At the PET-MAD-S 1.6 (machine-learned potential) level, Al$_{5}$GaSb$_{5}$As (space group Pmm2) shows a conventional cell volume of 339.1 Å³, a number of formula units Z of 1 and a volume per atom of 28.26 Å³.
At the r2SCAN+rVV10 level, In$_{2}$KC$_{4}$ (space group P6/mmm) shows a conventional cell volume of 278.0 Å³ and a number of atoms in the cell of 14.
According to DFT (r2SCAN), Al$_{5}$TaTi$_{2}$ (space group I4/mmm) has a conventional cell volume of 253.1 Å³, a number of atoms in the cell of 16 and a volume per atom of 15.82 Å³.
According to r2SCAN+rVV10, VCrCl4I2 (space group C2/m) (remark: not the ground state) has a conventional cell volume of 453.8 Å³, a number of formula units Z of 2 and a volume per atom of 28.36 Å³.
According to PET-MAD-S 1.6 (machine-learned potential), MgZnCu (space group Imma) has a conventional cell volume (Z = 4) of 177.2 Å³.
According to DFT (r2SCAN), Zr$_{8}$C$_{3}$O$_{2}$ (space group C2/m) has a conventional cell volume of 400.7 Å³ and a number of atoms in the cell of 26.
According to hybrid DFT (HSE06), YLa$_{3}$Te$_{4}$F$_{4}$ (space group P2/m) has a conventional cell volume of 329.7 Å³ and a number of atoms in the cell of 12.
At the MACE-MPA-0 (machine-learned potential) level, Pd$_{2}$MnSc (space group P4/mmm) shows a conventional cell volume of 64.86 Å³ and a number of formula units Z of 1.
According to revPBE+D3, V5Si3 (space group I4/mcm) has a conventional cell volume of 391.7 Å³ and a number of formula units Z of 4.
According to r2SCAN+rVV10, Be$_{3}$Li$_{2}$K$_{2}$F$_{10}$ (space group Fdd2) has a conventional cell volume of 1749 Å³ and a number of formula units Z of 8.
At the r2SCAN+rVV10 level, MoScSbO$_{6}$ (space group Pna2$_{1}$) shows a conventional cell volume (36 atoms) of 457.6 Å³.
At the DFT (r2SCAN) level, AgIrLi$_{2}$H$_{6}$ (space group P$\bar{3}$m1) shows a conventional cell volume of 107.2 Å³ and a number of atoms in the cell of 10.
At the DFT (r2SCAN) level, spinel Ga$_{2}$CdO$_{4}$ (space group Fd$\bar{3}$m) shows a conventional cell volume of 641.2 Å³ and a number of atoms in the cell of 56.
At the DFT (PBEsol) level, AgAsS (space group Pnma) shows a conventional cell volume (Z = 4) of 272.4 Å³.
At the DFT (r2SCAN) level, Mg$_{2}$CuLaS$_{4}$ (space group Cmcm) shows a conventional cell volume of 617.9 Å³ and a number of atoms in the cell of 32.
According to vdW-DF2, rock-salt LaSe (space group Fm$\bar{3}$m) has a conventional cell volume of 248.2 Å³ and a number of atoms in the cell of 8.